Computed values

hexagonal tin oxide SnO2 in P63/mmc by PET-OMat-S (machine-learned potential) => cell volume V (12 atoms) 353.2 Å³, volume per atom 29.43 Å³
SrAlO3 in Pm-3m by PET-OMat-S (machine-learned potential) => unit-cell volume (Z = 1) 56.45 Å³
BaAl2TiO6 in R32 by rigid-ion Morse (force field) => unit cell volume (hexagonal axes, 30 atoms) 335.9 Å³
rhombohedral tungsten niobium vanadium carbide WNbV2C3 in R3m by HSE12s => unit cell volume (hexagonal axes, Z = 3) 220.1 Å³
tetragonal Zr4Mo3Re3Tc2 intermetallic in P4/mmm by DFT (r2SCAN) => conventional cell volume (Z = 1) 202.9 Å³
La4SnSbTe2 in P2/m by BEEF-vdW => cell volume (8 atoms) 284.4 Å³
tetragonal LuRh2Ni intermetallic in P4/mmm by DFT (PBEsol) => conventional cell volume 59.23 Å³, number of formula units Z 1, volume per atom 14.81 Å³
Ca4P2O in I4/mmm by PET-OMAD-S (machine-learned potential) => conventional cell volume (14 atoms) 295.0 Å³
orthorhombic GeSb2SeTe3 in Imm2 by DFT (PBE) => cell volume (Z = 2) 450.6 Å³, volume per atom 32.19 Å³
rhombohedral titanium oxide Ti3O in R-3c by MS0 => unit cell volume (hexagonal axes) 328.3 Å³, number of formula units Z 6
tetragonal Co3RhPt12 intermetallic in P4/mmm by DFT (r2SCAN) => conventional cell volume (16 atoms) 233.9 Å³, volume per atom 14.62 Å³
Nb7W in I4/mmm by DFT (PBEsol) => unit cell volume 275.5 Å³, number of atoms in the cell 16